HfTiRuRh in P4mm
functional: r2SCAN
energy above the hull (EAH): 76 meV atom⁻¹
cohesive energy (E$_{coh}$): 6.51 eV/atom
DOS(E$_F$): 0.67 per eV per atom
γ$_{bare}$: 6.32 mJ/(mol K²)
theoretical density: 11.3 g/cm3
formation energy E$_f$ calculated with spin–orbit coupling (SOC): -0.820 eV/atom

scandium titanium silicide Sc$_2$TiSi$_2$ in P4/mbm
functional: r2SCAN
energy above the hull (EAH): 62 meV atom⁻¹
cohesive energy (E$_{coh}$): 5.18 eV/atom
DOS(E$_F$): 0.42 per eV per atom
γ$_{bare}$: 4.95 mJ/(mol K²)
theoretical density: 3.54 g/cm3

Ni₂ErGe₂ (100) in I4/mmm, No. 139, thickness t = 4.0 Å
functional: PBEsol+DMFT
Sommerfeld coefficient γ: 10.620 mJ/(mol K²)

ZrCu3Al2 in P6/mmm
functional: r2SCAN
energy above the hull (EAH): 90 meV atom⁻¹
cohesive energy (E$_{coh}$): 4.40 eV/atom
DOS(E$_F$): 0.47 per eV per atom
γ$_{bare}$: 6.60 mJ/(mol K²)
theoretical density: 6.34 g/cm3

amorphous WTaBN (atomic ratio W:Ta:B:N = 53:5:37:5)
functional: r2SCAN
remark: a learned potential made the glass
Fermi-level density of states: 0.39 per eV per atom
bare band specific-heat coefficient γ$_b$: 1.09 ×10⁻⁴ k_B/K per atom

LaIrNi2 in R3m, (11-20) surface, 6.3 Å film
functional: PBEsol+DMFT
Sommerfeld coefficient γ: 19.748 mJ/(mol K²)

magnesium cadmium zinc selenide MgCdZn$_2$Se$_4$ in I$\bar{4}$2m
functional: r²SCAN+rVV10
phonon entropy S$_{ph}$(50 K): 44.0 J/(mol K)
phonon entropy S$_{ph}$(100 K): 112.8 J/(mol K)
phonon entropy S$_{ph}$(200 K): 221.6 J/(mol K)
phonon entropy S$_{ph}$(298 K): 294.4 J/(mol K)
phonon entropy S$_{ph}$(600 K): 429.6 J/(mol K)
phonon entropy S$_{ph}$(1000 K): 530.4 J/(mol K)

scandium nickel antimonide ScNi$_2$Sb in P6$_3$/mmc, (10$\bar{1}$0)-oriented surface, 10.9 Å thick film
functional: PBEsol+DMFT
Sommerfeld coefficient γ: 7.812 mJ/(mol K²)

Fe$_4$SiGe$_3$ in Im$\bar{3}$m
functional: PBEsol+DMFT
Sommerfeld coefficient γ: 3.960 mJ/(mol K²)

Fe3Ga with Cu on 6 of 15 Fe sites
functional: r2SCAN
remark: it fails the test of stability
volumetric change from elements to compound: -9.55 %
heat of formation: -0.0410 eV/atom
energy above competing phases: 0.0730 eV/atom

PbFCl-type lanthanum sulfofluoride (LaSF)
functional: PET-OMAD-S (machine-learned potential)
entropy at 298.15 K: 98.94 J/(mol K)

BaRh2GeP in I4mm
functional: r2SCAN
energy above the hull (EAH): 0.0 meV atom⁻¹
cohesive energy (E$_{coh}$): 5.03 eV/atom
DOS(E$_F$): 0.39 per eV per atom
γ$_{bare}$: 4.60 mJ/(mol K²)
theoretical density: 7.12 g/cm3

Ba(OH)I in Pnma
functional: r²SCAN+rVV10
constant-volume heat capacity at 50 K: 36.8 J/(mol K)
constant-volume heat capacity at 100 K: 54.8 J/(mol K)
constant-volume heat capacity at 200 K: 73.6 J/(mol K)
constant-volume heat capacity at 298 K: 81.6 J/(mol K)
constant-volume heat capacity at 600 K: 88.8 J/(mol K)
constant-volume heat capacity at 1000 K: 91.6 J/(mol K)

Sr-Cu-Al compound Sr$_3$Cu$_4$Al$_4$ in I$\bar{4}$3m
functional: r2SCAN
energy above the hull (EAH): 78 meV atom⁻¹
cohesive energy (E$_{coh}$): 3.42 eV/atom
DOS(E$_F$): 0.97 per eV per atom
γ$_{bare}$: 25.3 mJ/(mol K²)
theoretical density: 4.36 g/cm3

Sr-Al-Sn compound Sr$_3$Al$_2$Sn$_4$ in C2/m
functional: r2SCAN
energy above the hull (EAH): 4 meV atom⁻¹
cohesive energy (E$_{coh}$): 3.40 eV/atom
DOS(E$_F$): 0.07 per eV per atom
γ$_{bare}$: 1.53 mJ/(mol K²)
theoretical density: 4.91 g/cm3
formation energy E$_f$ calculated with spin–orbit coupling (SOC): -0.552 eV/atom

Te$_2$O$_3$F$_2$ in P$\bar{1}$
functional: r²SCAN+rVV10
phonon entropy S$_{ph}$(50 K): 16.8 J/(mol K)
phonon entropy S$_{ph}$(100 K): 50.4 J/(mol K)
phonon entropy S$_{ph}$(200 K): 114.1 J/(mol K)
phonon entropy S$_{ph}$(298 K): 165.2 J/(mol K)
phonon entropy S$_{ph}$(600 K): 272.3 J/(mol K)
phonon entropy S$_{ph}$(1000 K): 358.4 J/(mol K)

Sr-Ga compound Sr$_3$Ga$_4$ in Immm
functional: r2SCAN
energy above the hull (EAH): 13 meV atom⁻¹
cohesive energy (E$_{coh}$): 2.92 eV/atom
DOS(E$_F$): 0.59 per eV per atom
γ$_{bare}$: 9.80 mJ/(mol K²)
theoretical density: 4.46 g/cm3

NbMoZn4 in F-43m
functional: r2SCAN
energy above the hull (EAH): 0.0 meV atom⁻¹
cohesive energy (E$_{coh}$): 3.15 eV/atom
DOS(E$_F$): 0.43 per eV per atom
γ$_{bare}$: 6.12 mJ/(mol K²)
theoretical density: 8.80 g/cm3

Nb-Mo compound NbMo$_2$ in Fmmm
functional: PBEsol+DMFT
Sommerfeld coefficient γ: 4.050 mJ/(mol K²)

Bi7Cu4S12 in C2/m
functional: r2SCAN
energy above the hull (EAH): 40 meV atom⁻¹
cohesive energy (E$_{coh}$): 3.25 eV/atom
DOS(E$_F$): 0.13 per eV per atom
γ$_{bare}$: 7.4 mJ/(mol K²)
theoretical density: 6.51 g/cm3
formation energy E$_f$ calculated with spin–orbit coupling (SOC): -0.267 eV/atom

Ga3Sn5 in Cmmm
functional: r2SCAN
energy above the hull (EAH): 227 meV atom⁻¹
cohesive energy (E$_{coh}$): 2.88 eV/atom
DOS(E$_F$): 0.45 per eV per atom
γ$_{bare}$: 8.56 mJ/(mol K²)
theoretical density: 6.90 g/cm3
formation energy E$_f$ calculated with spin–orbit coupling (SOC): 0.231 eV/atom

neodymium magnesium nickel hydride NdMgNi$_4$H$_7$ in F$\bar{4}$3m
functional: r2SCAN
energy above the hull (EAH): 100 meV atom⁻¹
DOS(E$_F$): 0.35 per eV per atom
γ$_{bare}$: 10.8 mJ/(mol K²)
theoretical density: 6.13 g/cm3
net magnetic moment excluding 4f moments: 0.00 μB per formula unit

Ba-Ag-Zn compound BaAgZn in P6$_3$/mmc
functional: r2SCAN
energy above the hull (EAH): 19 meV atom⁻¹
cohesive energy (E$_{coh}$): 2.38 eV/atom
DOS(E$_F$): 0.70 per eV per atom
γ$_{bare}$: 4.95 mJ/(mol K²)
theoretical density: 5.95 g/cm3

Ti-Mn-Ga compound Ti$_3$Mn$_2$Ga$_6$ in Pmmn
functional: r2SCAN
energy above the hull (EAH): 7 meV atom⁻¹
cohesive energy (E$_{coh}$): 3.83 eV/atom
DOS(E$_F$): 0.50 per eV per atom
γ$_{bare}$: 13.0 mJ/(mol K²)
theoretical density: 6.63 g/cm3